First-principles data

Ni4As3SeS4 in R3 was studied in r²SCAN, where its unit cell volume (hexagonal axes) equals 563.0 Å³, its number of formula units Z equals 3 and its volume per atom equals 15.64 Å³.

Within GGA-PBEsol, KO in P-62m is found to have a volume of the conventional unit cell of 213.0 Å³ and a number of atoms in the cell of 12.

orthorhombic SrLu2O4 in Cmcm, orthorhombic was studied in r²SCAN, where its unit-cell volume equals 394.2 Å³ and its number of formula units Z equals 4.

YRhAuIn in Pmmm was studied in HSE, where its unit-cell volume equals 78.36 Å³, its number of formula units Z equals 1 and its volume per atom equals 19.59 Å³.

Within GGA-PBEsol, HfPtZn in Cmcm is found to have a conventional cell volume of 201.0 Å³, a number of atoms in the cell of 12 and a volume per atom of 16.75 Å³.

triclinic In2AlGaS4 in P1, triclinic was studied in PET-OMAD-S (machine-learned potential), where its cell volume V equals 188.5 Å³, its number of formula units Z equals 1 and its volume per atom equals 23.57 Å³.

Within r2SCAN+D3, rhombohedral NaYbS2 in R-3m, rhombohedral is found to have a cell volume V (hexagonal axes, Z = 3) of 257.5 Å³.

cubic NdRuSn3 in Pm-3n, cubic was studied in r²SCAN, where its unit cell volume equals 927.6 Å³ and its number of formula units Z equals 8.

NH4Cl in P-43m was studied in RPBE, where its cell volume V equals 64.62 Å³, its number of atoms in the cell equals 6 and its volume per atom equals 10.77 Å³.

Within r2SCAN-L, rhombohedral Sc3Bi2 in R-3m, rhombohedral is found to have a conventional cell volume (hexagonal axes, 30 atoms) of 809.6 Å³ and a volume per atom of 26.99 Å³.

monoclinic SbSCl in C2/m, monoclinic was studied in HSE06+D3(BJ), where its conventional cell volume equals 288.3 Å³ and its number of atoms in the cell equals 12.

monoclinic Au2ZnIn2Se4S in Cm, monoclinic was studied in PET-OMat-S (machine-learned potential), where its volume of the unit cell (20 atoms) equals 535.3 Å³ and its volume per atom equals 26.77 Å³.

monoclinic BaBiO3 in C2/m, monoclinic was studied in r²SCAN, where its cell volume V (20 atoms) equals 331.4 Å³ and its volume per atom equals 16.57 Å³.

Within r2SCAN+rVV10, monoclinic TaNb2Te6 in C2/m, monoclinic is found to have a volume of the unit cell of 479.2 Å³, a number of atoms in the cell of 18 and a volume per atom of 26.62 Å³.

Within GGA-PBE, cubic Li2AuBi in F-43m, cubic is found to have a volume of the conventional unit cell (16 atoms) of 316.1 Å³.

Within r2SCAN+rVV10, tetragonal Cu4NbS4Cl in I-4, tetragonal is found to have a conventional cell volume (Z = 2) of 380.8 Å³.

orthorhombic Cs2CaTe2 in Ibam, orthorhombic was studied in DFT-LDA, where its unit cell volume equals 907.1 Å³ and its number of formula units Z equals 4.

Within PET-OMat-S (machine-learned potential), orthorhombic CaAlSi in Cmcm, orthorhombic is found to have a unit cell volume of 251.8 Å³ and a number of atoms in the cell of 12.

orthorhombic Ti6MoCo5 in Immm, orthorhombic was studied in GGA-PBEsol, where its volume of the unit cell (24 atoms) equals 313.7 Å³.

hexagonal ThRhAl in P-62m, hexagonal was studied in PET-MAD-S 1.6 (machine-learned potential), where its volume of the unit cell (9 atoms) equals 185.8 Å³.

RbCoInCl6 in C2 was studied in r2SCAN+U+rVV10, where its unit cell volume (18 atoms) equals 519.1 Å³.

Within AM05, SrPd3Au2 in Cmmm is found to have a cell volume of 229.5 Å³, a number of atoms in the cell of 12 and a volume per atom of 19.13 Å³.

monoclinic LiFeMoO4Cl in P21/m, monoclinic was studied in r2SCAN+U, where its unit cell volume (Z = 2) equals 246.9 Å³.

Within r²SCAN, Dy12Pb4B3C in Im-3m is found to have a unit cell volume of 992.0 Å³, a number of formula units Z of 2 and a volume per atom of 24.80 Å³.